| Formula | Space group | Case | Functional | Remark | Result |
|---|---|---|---|---|---|
| Sc4GeC2S | P-6m2 | - | DFT-r2SCAN | - | E_f -1.14 eV/atom |
| Ge4TeSe3 | Pmn21 | (010) face, top layer Ge, then GeTeSe, from the bulk band edges | r2SCAN+rVV10 | - | surface ionization potential 4.48 eV |
| Ni3Ge(111) [Pm-3m] on WSe2(0001) [P63/mmc] | - | - | r2SCAN+rVV10 | this method failed a lab check: work of separation | work of separation 0.761 J m-2 |
| cubic scandium(III) oxide | - | complex formed by N incorporated on the O sublattice and a vacant O site | DFT-HSE06 | N_O–v_O(+6) may not be converged | pair binding energy (N_O^{••••} + Va_O^{••} -> (N_O-Va_O)^{••••••}, positive if bound) -1.53 eV |
| SrIn2P2 | P63/mmc | - | r2SCAN+rVV10 | - | Sr-site V_zz 0.177 ×10²¹ V/m²; η of the EFG at Sr 0.00; absolute value of the nuclear quadrupole coupling constant of strontium 1.31 MHz; highest-frequency Sr NQR line 0.218 MHz; In-site V_zz -10.5 ×10²¹ V/m²; η of the EFG at In 0.00 |
| Yb8Si11 | Imm2 | (001) face, top layer 2 Yb, then 2 Si and, on the other side, top layer Yb, then Yb and 2 Si | DFT-r2SCAN | - | mean specific surface energy 0.77 J m-2; half the trace of the mean surface stress tensor (tensile positive) 0.8 N/m |
| Pb4SSe2Te | P2/m | -0.8% biaxial strain in the (001) plane | DFT-HSE06 | - | computed E_g 0.54 eV |
| Pbcn Mo2C(010) on R32 Ni3Se2(11-20) | - | - | r2SCAN+rVV10 | - | work of separation 3.78 J m-2; shortest distance across the interface 1.89 angstrom; work function difference (Mo2C minus Ni3Se2) -0.30 eV |